Simulation summary

According to r²SCAN+rVV10, HAsTeO5 (P21/c) has a H-site Vzz of 3.21 ×10²¹ V/m², an EFG asymmetry parameter η at the H site of 0.12, a modulus of the hydrogen nuclear quadrupole coupling e²Qq/h of 0.222 MHz, a highest-frequency H NQR line of 0.173 MHz, an As-site Vzz of 6.22 ×10²¹ V/m² and an EFG asymmetry parameter η at the As site of 0.37.

At the r²SCAN+rVV10 level, SrRhPdBi2 (#11) shows a Sr-site Vzz of 1.82 ×10²¹ V/m², an EFG asymmetry parameter η at the Sr site of 0.86, a modulus of the strontium nuclear quadrupole coupling e²Qq/h of 13.4 MHz, a highest-frequency Sr NQR line of 2.10 MHz, a Rh-site Vzz of 1.27 ×10²¹ V/m² and an EFG asymmetry parameter η at the Rh site of 0.37.

According to r²SCAN+U, Mn2Ga4O9 (#15) has a Mn-site Vzz of -5.61 ×10²¹ V/m², an EFG asymmetry parameter η at the Mn site of 0.50, a modulus of the manganese nuclear quadrupole coupling e²Qq/h of 44.7 MHz and a highest-frequency Mn NQR line of 12.8 MHz.

According to r²SCAN+rVV10, CsPdH (#63) has a Cs-site Vzz of -8.93 ×10²¹ V/m², an EFG asymmetry parameter η at the Cs site of 0.60, a modulus of the cesium nuclear quadrupole coupling e²Qq/h of 0.740 MHz, a highest-frequency Cs NQR line of 0.153 MHz, a H-site Vzz of -0.62 ×10²¹ V/m² and an EFG asymmetry parameter η at the H site of 0.62.

According to r2SCAN, Sr2AgO3 (#71) has an Ag-site Vzz of 17.1 ×10²¹ V/m², an EFG asymmetry parameter η at the Ag site of 0.05, a Sr-site Vzz of -3.25 ×10²¹ V/m², an EFG asymmetry parameter η at the Sr site of 0.42, a modulus of the strontium nuclear quadrupole coupling e²Qq/h of 23.9 MHz and a highest-frequency Sr NQR line of 3.93 MHz.

At the r2SCAN level, IrPd2Al3 (#123) shows a Pd-site Vzz of 2.13 ×10²¹ V/m², an EFG asymmetry parameter η at the Pd site of 0.00, a modulus of the palladium nuclear quadrupole coupling e²Qq/h of 34.0 MHz and a highest-frequency Pd NQR line of 10.2 MHz.

At the r2SCAN level, β-Li3AsO4 shows an As-site Vzz of 0.33 ×10²¹ V/m², an EFG asymmetry parameter η at the As site of 0.93, a modulus of the arsenic nuclear quadrupole coupling e²Qq/h of 2.49 MHz and a highest-frequency As NQR line of 1.41 MHz.

At the r2SCAN level, La4Mg3In (R-3m) shows an In-site Vzz of -0.65 ×10²¹ V/m², an EFG asymmetry parameter η at the In site of 0.00, a modulus of the indium nuclear quadrupole coupling e²Qq/h of 12.0 MHz and a highest-frequency In NQR line of 2.01 MHz.